| Compound | Space group | System | Functional | Result |
|---|---|---|---|---|
| Bi₂OsSc₆ | P-62m, no. 189 | - | Eliashberg theory (on r²SCAN's linear response, with PBEsol's spin-orbit correction) | Sommerfeld constant from r2SCAN with any spin-orbit coupling correction included 32.92 mJ/(mol K²); anisotropic Eliashberg T_c (r2SCAN, with any spin-orbit correction) 4.8 K; EPC constant λ 0.88; isotropic Eliashberg T_c 4.4 K; relative spread of the superconducting gap over the Fermi surface (r2SCAN, with any SOC correction) 30 %; intrinsic London penetration depth from r²SCAN, with any correction for spin-orbit coupling 153 nm |
| AlC₂Nb₃ | P6₃/mmc, no. 194 | - | r²SCAN with the coupling to phonons | Sommerfeld constant from r2SCAN with any spin-orbit coupling correction included 5.11 mJ/(mol K²) |
| C₆CaY₃ | R3c, no. 161 | spin-orbit: if heavy | r²SCAN with the coupling to phonons | Sommerfeld constant from r2SCAN with any spin-orbit coupling correction included 28.03 mJ/(mol K²) |
| N₃Y₄ | R-3m, no. 166 | - | r²SCAN with the coupling to phonons | Sommerfeld constant from r2SCAN with any spin-orbit coupling correction included 4.18 mJ/(mol K²) |
| MoNb₂ | I4/mmm, no. 139 | spin-orbit: if heavy | r²SCAN with the coupling to phonons | Sommerfeld constant from r2SCAN with any spin-orbit coupling correction included 9.38 mJ/(mol K²) |
| Al₃Pd₂Sm | P6/mmm, no. 191 | - | r²SCAN with the coupling to phonons | Sommerfeld constant from r2SCAN with any spin-orbit coupling correction included 7.92 mJ/(mol K²) |
| CuO₂Ti₄ | Cmcm, no. 63 | - | r²SCAN with the coupling to phonons | Sommerfeld constant from r2SCAN with any spin-orbit coupling correction included 15.01 mJ/(mol K²) |
| B₄MgMo | P6/mmm, no. 191 | spin-orbit: if heavy | r²SCAN with the coupling to phonons | Sommerfeld constant from r2SCAN with any spin-orbit coupling correction included 2.99 mJ/(mol K²) |
| Ti2Nb2C3N | R-3m | spin-orbit: if heavy | r²SCAN with the coupling to phonons | Sommerfeld constant from r2SCAN with any spin-orbit coupling correction included 11.06 mJ/(mol K²) |
| HfN₄Sc₄ | I4/m, no. 87 | - | Eliashberg theory (on r²SCAN's linear response, with PBEsol's spin-orbit correction) | Sommerfeld constant from r2SCAN with any spin-orbit coupling correction included 6.41 mJ/(mol K²); anisotropic Eliashberg T_c (r2SCAN, with any spin-orbit correction) 0.0 K; EPC constant λ 0.27; r2SCAN superconducting transition temperature from isotropic Eliashberg theory including any spin-orbit correction 0.0 K; λ × mean-squared phonon energy from r2SCAN (SOC correction included, if any) 590 meV²; logarithmically averaged phonon energy ħω_log 38.6 meV |
| NSc₃Zn₃ | Fd-3m, no. 227 | - | r²SCAN with the coupling to phonons | Sommerfeld constant from r2SCAN with any spin-orbit coupling correction included 8.49 mJ/(mol K²) |
| Sc₄SeTe₄ | C2/m, no. 12 | - | Eliashberg theory (on r²SCAN's linear response, with PBEsol's spin-orbit correction) | Sommerfeld constant from r2SCAN with any spin-orbit coupling correction included 14.13 mJ/(mol K²); anisotropic Eliashberg T_c (r2SCAN, with any spin-orbit correction) 0.3 K; EPC constant λ 0.38; isotropic Eliashberg T_c 0.2 K; intrinsic London penetration depth from r²SCAN, with any correction for spin-orbit coupling 84 nm; intrinsic coherence length ξ_0 (r²SCAN, SOC-corrected where applicable) 2162 nm |
| Ca2AuIn8 | P4/mmm | - | Eliashberg theory (on r²SCAN's linear response, with PBEsol's spin-orbit correction) | Sommerfeld constant from r2SCAN with any spin-orbit coupling correction included 18.19 mJ/(mol K²); anisotropic Eliashberg T_c (r2SCAN, with any spin-orbit correction) 1.7 K; EPC constant λ 0.67; isotropic Eliashberg T_c 1.7 K; relative spread of the superconducting gap over the Fermi surface (r2SCAN, with any SOC correction) 23 %; intrinsic London penetration depth from r²SCAN, with any correction for spin-orbit coupling 47 nm |
| NV₃ | C222₁, no. 20 | spin-orbit: if heavy | r²SCAN with the coupling to phonons | Sommerfeld constant from r2SCAN with any spin-orbit coupling correction included 8.11 mJ/(mol K²) |
| La₆Pd₁₃Zn₄ | Im-3m, no. 229 | - | r²SCAN with the coupling to phonons | Sommerfeld constant from r2SCAN with any spin-orbit coupling correction included 25.20 mJ/(mol K²) |
| TaCr2 | Fd-3m | - | Eliashberg theory (on r²SCAN's linear response, with PBEsol's spin-orbit correction) | Sommerfeld constant from r2SCAN with any spin-orbit coupling correction included 11.77 mJ/(mol K²); anisotropic Eliashberg T_c (r2SCAN, with any spin-orbit correction) 7.2 K; EPC constant λ 0.75; isotropic Eliashberg T_c 7.4 K; relative spread of the superconducting gap over the Fermi surface (r2SCAN, with any SOC correction) 29 %; intrinsic London penetration depth from r²SCAN, with any correction for spin-orbit coupling 67 nm |
| GaPtY | Pnma, no. 62 | - | Eliashberg theory (on r²SCAN's linear response, with PBEsol's spin-orbit correction) | Sommerfeld constant from r2SCAN with any spin-orbit coupling correction included 5.29 mJ/(mol K²); anisotropic Eliashberg T_c (r2SCAN, with any spin-orbit correction) 0.6 K; r2SCAN electron-phonon coupling constant λ including any spin-orbit correction 0.48; r2SCAN superconducting transition temperature from isotropic Eliashberg theory including any spin-orbit correction 0.6 K; intrinsic London penetration depth from r²SCAN, with any correction for spin-orbit coupling 65 nm; intrinsic coherence length ξ_0 (r²SCAN, SOC-corrected where applicable) 672 nm |